{"compound": "monoclinic Na3Sr2PaTe6", "space_group": "C2/m", "method": "r²SCAN+rVV10", "energy above the convex hull [meV per atom]": 1, "E_coh per atom [eV per atom]": 3.86, "D_calc [g cm⁻³]": 5.11, "formation energy per atom including spin-orbit coupling [eV per atom]": -1.430}
{"compound": "orthorhombic RaMnF5", "space_group": "P2_12_12_1", "method": "r²SCAN+U", "energy above the convex hull [meV per atom]": 0.0, "D_calc [g cm⁻³]": 5.93, "formation energy per atom including spin-orbit coupling [eV per atom]": -3.426}
{"compound": "Gd3AlCrS7", "space_group": "P1", "method": "r²SCAN", "energy above the convex hull [meV per atom]": 4, "E_coh per atom [eV per atom]": 5.22, "D_calc [g cm⁻³]": 5.10}
{"compound": "triclinic C12H28N4O2P2", "space_group": "P-1", "method": "r²SCAN+rVV10", "energy above the convex hull [meV per atom]": 160, "E_coh per atom [eV per atom]": 4.19, "D_calc [g cm⁻³]": 1.32}